First-principles data

We ran PET-OMAD-S (machine-learned potential) on TiHfSb (P-62m) and found that its lowest optical phonon at the zone centre (negative if imaginary) is 79.39 cm⁻¹. When Ti3STe5 (P3m1) (biaxially strained by +3% in the (0001) plane, cell otherwise fixed) is calculated with r²SCAN+D3(BJ), the density of states within about 0.2 eV of the Fermi level is 0.408 states/eV per atom, the energy relative to the unstrained cell is 14.81 meV/atom and the mean in-plane stress, positive in tension is 2.967 GPa. We ran LAK on ordered Mo0.25W0.75Te2 (Imm2) (remark: doubtful) and found that its mean electron mass is 0.48 m_e. We ran r2SCAN on K2NaAlSb2 (Ibam) and found that its r2SCAN gap without the coupling is 1.39 eV. We ran r2SCAN on Al4Mg (Immm) and found that its bulk modulus is 74 GPa. We ran dielectric-dependent hybrid r²SCAN on CuCl (F-43m) and found that its computed band gap with spin-orbit coupling is 3.07 eV. Experimentally, it has a band gap of 3.4 eV (direct). We ran r²SCAN+U on Fe2CeGeO6 (C2/m) and found that its field gradient Vzz (Fe) is 13.7 ×10²¹ V/m², its field gradient's asymmetry (Fe) is 0.23, its field gradient Vzz (Ge) is 5.84 ×10²¹ V/m², its field gradient's asymmetry (Ge) is 0.03, its quadrupole coupling size (Ge) is 27.7 MHz and its highest NQR line (Ge) is 4.61 MHz. We ran r2SCAN on Zr32C31 (Pm-3m) and found that its states at the Fermi level is 0.14 per eV per atom. We ran LAK on the (1 0 0) SnCd2Pb2Se5 surface (R-3m) (slab thickness = 10.7 Å) (remark: doubtful: it includes the strain energy of another functional's geometry) and found that its surface energy is 0.36 J/m2. We ran r²SCAN with HSE06 band edges on a vacant Bi site in δ-bismuth triborate (remark: further charges may be stable) and found that its emission width at 300 K (electron capture at charge -2) is 0.85 eV. We ran HSE06 on Ga2CuTlBr8 (P-3) and found that its computed band gap is 3.16 eV. When SnGaAgSiP4 (P-42c) is calculated with HSE06, the computed least direct gap is 1.16 eV and the computed band gap with spin-orbit coupling is 1.01 eV. When CdNi4Y (F-43m) is calculated with r2SCAN, the energy of formation is -0.31 eV/atom. We ran HSE06 on the (110) surface of Zr3GeO (Cmcm) (10.1 Å film) and found that its work function is 3.60 eV. We ran r2SCAN on double perovskite EuNaCs2F6 and found that its other spins edge below the valence band top is 1.89 eV and its other spins edge above the conduction band bottom is 3.74 eV. We ran r²SCAN shifted to the HSE06 gap + spin-orbit coupling on Ca8AuSb5 (I-4) and found that its refractive index at 589 nm (across c) is 3.87 and its refractive index at 589 nm (along c) is 3.64. We ran r2SCAN on a-B30Ni50W20 (remark: a learned potential made the glass; this method failed its lab check) and found that its total thermal conductivity (600 K) is 9.59 W/(m K). We ran PBEsol on HfZr2N (Cmmm) and found that its energy of formation is -1.04 eV/atom. When RhBiTe (P2_1/c) is calculated with r2SCAN, the nearest neighbours (Rh–Te) is 2.64 Å and the nearest neighbours (Bi–Rh) is 2.71 Å. We ran r²SCAN+U on V2ScO6 (Pnc2) and found that its bulk modulus is 170 GPa. We ran r2SCAN on NaEuP3O9 (P-1) and found that its distance to the next valence band of its spin is 0.01 eV. We ran r2SCAN on BiNaO2 (C2/c) and found that its vibrational free energy (50 K) is 44 meV/atom, its vibrational free energy (100 K) is 40 meV/atom, its vibrational free energy (200 K) is 23 meV/atom, its vibrational free energy (298 K) is -3 meV/atom, its vibrational free energy (600 K) is -122 meV/atom and its vibrational free energy (1000 K) is -339 meV/atom. When InAuSiTe4 (P222) is calculated with Boltzmann equation in r²SCAN, the share of the lattice thermal conductivity that is tunnelling between modes at 300 K by the Boltzmann equation in r2SCAN is 7.55 %, the ratio of the best direction's lattice thermal conductivity to the worst's at 300 K by the Boltzmann equation in r2SCAN is 1.37, the lattice thermal conductivity in its worst direction at 300 K by the Boltzmann equation in r2SCAN is 0.74 W/(m K), the mean width of the phonons, as a share of their frequency, at 300 K by the Boltzmann equation in r2SCAN is 4.17 % and the mean lattice thermal conductivity at 300 K by the Boltzmann equation in r2SCAN is 0.89 W/(m K). When SrPt2Au3 (P6/mmm) is calculated with r2SCAN, the plasma frequency is 5.14 eV, the rms Fermi velocity is 7.79 ×10⁵ m/s, the resistivity times mean free path is 16.3 ×10⁻¹⁶ Ω m², the lowest plasma frequency is 4.81 eV, the highest plasma frequency is 5.75 eV and the resistivity times mean free path along best axis is 13.5 ×10⁻¹⁶ Ω m². When SnZr2Mg (P4/mmm) is calculated with r2SCAN, the electrons per atom (filled shells, Zr 4d) is 3.3, the band centre from the Fermi level (filled shells, Zr 4d) is -1.53 eV, the electrons per atom (filled shells, Sn 5s) is 1.4, the band centre from the Fermi level (filled shells, Sn 5s) is -8.15 eV, the electrons per atom (filled shells, Sn 5p) is 3.4 and the band centre from the Fermi level (filled shells, Sn 5p) is -2.95 eV. When SrPbCu2As2 (P-3m1) is calculated with BEEF-vdW, the computed band gap is 0.00 eV. When a vacant N site in orthorhombic magnesium silicon nitride (at (0.11, 0.16, 0.42), Wyckoff 4a) is calculated with HSE06, the transition level above valence band (0/-1) is 4.19 eV, the transition level below conduction band (0/-1) is 1.34 eV, the transition level above valence band (-1/-2) is 5.52 eV and the transition level below conduction band (-1/-2) is 0.01 eV. We ran HSE06 on Hf3SnC2 (P63/mmc) and found that its computed band gap is 0.00 eV. When PaON (F-43m) is calculated with r2SCAN, the nearest neighbours (Pa–N) is 2.34 Å and the nearest neighbours (Pa–O) is 2.34 Å. When δ-vanadyl phosphate is calculated with r2SCAN, the energy above hull is 11 meV/atom, the cohesive energy is 5.60 eV/atom and the density is 3.01 g/cm³. When Y2Pt2Ga (Immm) is calculated with r2SCAN, the interband ε2 (3 eV) is 7.5 and the interband ε2 (5 eV) is 8.6. We ran r2SCAN on Cu2CaSi (R3m) and found that its mean Bader basin volume (Ca) is 15.0 Å³, its mean Bader basin volume (Cu) is 18.0 Å³ and its mean Bader basin volume (Si) is 22.3 Å³.